First-principles data

At the PBEsol level, CsRbLi2Cd2Te4 in C222 shows a conventional cell volume of 638.1 Å³, a number of atoms in the cell of 20 and a volume per atom of 31.90 Å³.

According to MACE-MPA-0 (machine-learned potential), ordered ZrGe0.5Si0.5O4 in P3m1 has a cell volume of 295.3 Å³ and a number of atoms in the cell of 12.

According to r²SCAN+U, Cs2Cu3NiF10 in P-1 has a unit cell volume (16 atoms) of 245.1 Å³.

According to r2SCAN, Ag2SbScSe4 in Ama2 has a conventional cell volume (Z = 4) of 922.7 Å³.

At the PET-OMat-S (machine-learned potential) level, Ni in Fm-3m shows a unit-cell volume (4 atoms) of 43.06 Å³ and a volume per atom of 10.76 Å³.

At the MACE-MPA-0 (machine-learned potential) level, HfGeSi2O8 in I-4m2 shows a conventional cell volume of 246.0 Å³ and a number of formula units Z of 2.

At the r2SCAN level, tantalum germanide (TaGe) in Cmcm shows a volume of the unit cell of 133.8 Å³ and a number of formula units Z of 4.

According to PBEsol, Al2Ga4As5N in Pm has a conventional cell volume of 242.6 Å³, a number of atoms in the cell of 12 and a volume per atom of 20.22 Å³.

At the r2SCAN level, V2PoO7 in F222 shows a volume of the unit cell (Z = 8) of 1659 Å³ and a volume per atom of 20.74 Å³.

According to r²SCAN+rVV10, LaZnGeBr in R-3m has a unit cell volume (hexagonal axes, 24 atoms) of 639.4 Å³.

At the PET-MAD-S 1.6 (machine-learned potential) level, orthorhombic Cu3LaBa2O7 shows a unit cell volume (Z = 1) of 178.3 Å³.

At the PET-MAD-S 1.6+D3(BJ) (machine-learned potential) level, indium sulfide (InS) in R3m shows a conventional cell volume (hexagonal axes, Z = 6) of 314.3 Å³.